Q: What does r²SCAN+U give for the sodium iron oxide Na4Fe2O5 [P21/c]?
A: The bulk-to-shear modulus ratio is 2.03, the longitudinal sound velocity vL is 5.79 km s⁻¹, the transverse sound velocity is 3.16 km s⁻¹, the average elastic wave velocity vm is 3.52 km s⁻¹, the ΘD is 442 K and the glass limit of κ_lat is 1.2 W/(m·K).

Q: What does r²SCAN give for Sr2LaPt9 intermetallic [R-3m] (remark: metallic, and in good metals electrons carry most of the heat)?
A: The bulk-to-shear modulus ratio is 2.51, the longitudinal sound velocity vL is 4.03 km s⁻¹, the transverse sound velocity is 2.06 km s⁻¹, the average elastic wave velocity vm is 2.30 km s⁻¹, the ΘD is 256 K and the glass limit of κ_lat is 0.63 W/(m·K).

Q: What does r²SCAN+rVV10 give for the barium antimonide Ba11Sb10 [Immm]?
A: The bulk-to-shear modulus ratio is 1.67, the longitudinal sound velocity vL is 3.22 km s⁻¹, the transverse sound velocity is 1.86 km s⁻¹, the average elastic wave velocity vm is 2.06 km s⁻¹, the ΘD is 181 K and the glass limit of κ_lat is 0.33 W/(m·K).

Q: What does r²SCAN give for Sc5CoAl4 [P4/mmm] (remark: metallic, and in good metals electrons carry most of the heat)?
A: The bulk-to-shear modulus ratio is 1.81, the longitudinal sound velocity vL is 6.47 km s⁻¹, the transverse sound velocity is 3.65 km s⁻¹, the average elastic wave velocity vm is 4.06 km s⁻¹, the ΘD is 457 K and the glass limit of κ_lat is 1.1 W/(m·K).

Task: estimate the r²SCAN result for Am2Ti2O5S2 [I4/mmm].
Answer: bulk-to-shear modulus ratio 2.11, longitudinal sound velocity vL 5.54 km s⁻¹, transverse sound velocity 2.98 km s⁻¹, average elastic wave velocity vm 3.33 km s⁻¹, ΘD 399 K and glass limit of κ_lat 1.0 W/(m·K)

Task: estimate the r²SCAN result for Ti6SiSb2 [P-62m] (remark: metallic, and in good metals electrons carry most of the heat).
Answer: bulk-to-shear modulus ratio 1.95, longitudinal sound velocity vL 6.08 km s⁻¹, transverse sound velocity 3.35 km s⁻¹, average elastic wave velocity vm 3.74 km s⁻¹, ΘD 426 K and glass limit of κ_lat 1.0 W/(m·K)

Q: What does r²SCAN+rVV10 give for tin sesquioxide [C2/m]?
A: The bulk-to-shear modulus ratio is 1.30, the longitudinal sound velocity vL is 3.60 km s⁻¹, the transverse sound velocity is 2.22 km s⁻¹, the average elastic wave velocity vm is 2.45 km s⁻¹, the ΘD is 292 K and the glass limit of κ_lat is 0.72 W/(m·K).

Task: estimate the r²SCAN+rVV10 result for GaAlTe2 [P-6m2].
Answer: bulk-to-shear modulus ratio 1.57, longitudinal sound velocity vL 3.16 km s⁻¹, transverse sound velocity 1.86 km s⁻¹, average elastic wave velocity vm 2.06 km s⁻¹, ΘD 195 K and glass limit of κ_lat 0.39 W/(m·K)

Task: estimate the r²SCAN result for MoFe4Rh [F-43m] (remark: metallic, and in good metals electrons carry most of the heat).
Answer: bulk-to-shear modulus ratio 2.47, longitudinal sound velocity vL 5.65 km s⁻¹, transverse sound velocity 2.90 km s⁻¹, average elastic wave velocity vm 3.24 km s⁻¹, ΘD 415 K and glass limit of κ_lat 1.2 W/(m·K)

Task: estimate the r²SCAN result for Ta3WMo8 [Immm] (remark: metallic, and in good metals electrons carry most of the heat).
Answer: bulk-to-shear modulus ratio 2.24, longitudinal sound velocity vL 5.71 km s⁻¹, transverse sound velocity 3.02 km s⁻¹, average elastic wave velocity vm 3.38 km s⁻¹, ΘD 398 K and glass limit of κ_lat 1.0 W/(m·K)

Task: estimate the r²SCAN+rVV10 result for C7H4OCl2 [P21].
Answer: bulk-to-shear modulus ratio 3.00, longitudinal sound velocity vL 3.29 km s⁻¹, transverse sound velocity 1.58 km s⁻¹, average elastic wave velocity vm 1.78 km s⁻¹, ΘD 231 K and glass limit of κ_lat 0.68 W/(m·K)